DFT results

Calculations on Ag1 Ti1 Zr1 in I4mm, #107 with EAM (force field) yield a mean atomic volume of 20 Å³/atom.
Calculations on B4 N4 Ni1 Pd3 Sr4 in P4̄2m, #111 with r2SCAN yield a mean atomic volume of 14 Å³/atom.
Calculations on Ca1 Pb4 Pd1 in Cmcm, #63 with r2SCAN yield a mean atomic volume of 28 Å³/atom.
Calculations on Cd2 Ge1 P4 in Pnma, #62 (at 300 K) with r2SCAN yield a lattice thermal conductivity along the a axis within a single 100 nm grain of 1.4 W/mK, a lattice thermal conductivity along the b axis within a single 100 nm grain of 4.0 W/mK and a lattice thermal conductivity along the c axis within a single 100 nm grain of 2.0 W/mK.
Calculations on AuRuF6 in R-3 with r2SCAN yield an electron effective mass for density of states calculations of 4.7 m₀, an effective density of states in the conduction band at 300 K of 2.6e+20 cm^-3, an energy of the next same-spin conduction band above the lowest conduction band of 0.14 eV, an energy separation to the opposite-spin conduction band minimum of 1.67 eV, a hole effective mass of 1.3 m₀ and a valence-band density-of-states effective mass of 5.0 m₀.
Calculations on TlAuSe in Pmma with r2SCAN+rVV10 shifted to the HSE06 gap yield a calculated onset–gap separation (E_onset − E_gap) of 0.93 eV, a photon energy at which the direct absorption coefficient reaches 10 μm⁻¹ of 1.67 eV, an α at 589 nm (direct transitions only) of 21 per μm and an ideal solar cell efficiency for a 0.5 μm thick absorber with direct absorption only of 1.0 %.
With r2SCAN, we obtain for F6 K2 Mg1 Na1 in Fm3̄m, #225 a main component Vzz of the EFG tensor at K of 0.00 ×10²¹ V/m², a main component Vzz of the EFG tensor at Na of 0.00 ×10²¹ V/m², a main component Vzz of the EFG tensor at Mg of 0.00 ×10²¹ V/m², a main component Vzz of the EFG tensor at F of -2.96 ×10²¹ V/m² and an EFG asymmetry parameter η at the F site of 0.00.
Calculations on Al2 In1 Zr2 in P4/mbm, #127 with r2SCAN yield a mean atomic volume of 20 Å³/atom.
Calculations on P2 Se3 Sn1 Y6 in C2/m, #12 with r2SCAN yield a small-sphere absorption in water over the 400–700 nm range of 15 μm²/μm³ and a small-sphere absorption in water over the 700–1350 nm range of 14 μm²/μm³.
With PBEsol, we obtain for Mg2SeTe in P4/mmm a calculated band gap of 0.7 eV.
With r2SCAN, we obtain for Al2 S3 in R3̄c, #167 (at 600 K) a κ_lat (a axis) of 4.7 W/mK, a phonon thermal conductivity along b of 4.7 W/mK and a κ_lat (c axis) of 6.2 W/mK.
Calculations on Ta2VCo2Mo in C2/m with r2SCAN yield an E_f of -0.1 eV atom⁻¹.
Calculations on TlCa2PuBr8 in P2/m with r2SCAN+rVV10 yield an energy above the convex hull of 67 meV per atom, an atomisation energy per atom of 3.76 eV atom⁻¹, a density of 4.66 g/cm3 and a ΔHf (incl. SOC) of -1.875 eV atom⁻¹.
With r2SCAN, we obtain for Bi1 Gd1 Pd1 in F4̄3m, #216 an E_f of -1.0 eV atom⁻¹.
With r2SCAN, we obtain for Ni3 Sc2 Zn2 in R3̄m, #166 a maximum ρλ over the transport axes of 16.3 ×10⁻¹⁶ Ω m².
Experiment gives CaO (Fm-3m) a static permittivity of 11.8 (NaCl type). Calculations on rock-salt CaO in Fm-3m with B3LYP yield an ε(0) of 15.
With r2SCAN, we obtain for Mn6FeZnN2 in P4/mmm a plasma frequency of 2.17 eV, an rms electron group velocity at EF of 2.40 ×10⁵ m/s, a ρλ of 27.7 ×10⁻¹⁶ Ω m², a lowest Drude plasma frequency of 1.34 eV, a maximum Drude plasma frequency of 2.49 eV and a ρλ product along the best axis of 22.4 ×10⁻¹⁶ Ω m².
Calculations on Ba2PdAg in P21/m with r2SCAN yield a ħω_p (intraband, unscreened) of 3.51 eV, a minimum principal-axis bare plasma energy ħω_p,min of 3.12 eV, an energy of the lowest plasmon mode of 5.57 eV, a solar-weighted absorptance of an optically thick sample of 52 %, a luminous transmittance of a 10 nm thick film of 40 % and a hyperbolic bandwidth of 0.00 eV.
Calculations on Co2 W1 Zn1 in P4/mmm, #123 (-2.4% biaxial strain in the (001) plane, other dimensions held) with LDA yield a density of states N(E) averaged over approximately EF ± 0.2 eV of 0.675 states/eV per atom, an average band velocity magnitude at EF of 4.192 10⁵ m/s, a strain energy of 26.75 meV per atom and an average in-plane stress (tensile positive) of -15.89 GPa.
With r2SCAN+D4, we obtain for Bi2 Cd1 I2 in R3̄m, #166 an E_f of -0.4 eV atom⁻¹.
With a hydrogen-like model (on r2SCAN's band mass), we obtain for Ag vacancy in AgAlTe2 in I-42d (remark: a hydrogen-like estimate) an acceptor ionization energy of 0.07 eV and a depth ΔE of the deepest defect level from the closer of Ec and Ev of 0.07 eV.
Calculations on Li2CuInF8 in Cmmm with r2SCAN yield an energy above the convex hull of 30 meV per atom, an atomisation energy per atom of 3.91 eV atom⁻¹ and a density of 4.27 g/cm3.
Calculations on As1 Ga3 In2 P4 in R3m, #160 with PET-OMat-S (machine-learned potential) yield a lowest zone-centre optic mode frequency (negative when imaginary) of 38.79 cm^-1.
With PBEsol, we obtain for O2 Pb1 in C2/m, #12 (+2% uniaxial strain along [010]) a density of states N(E) averaged over approximately EF ± 0.2 eV of 0.169 states/eV per atom, a strain energy of 2.665 meV per atom and a uniaxial stress (tension positive) of 2.834 GPa.